crystal  symmetry  theory  modulus of elasticity in shear [GPa]
Zr2Fe7  C2/m  r²SCAN  64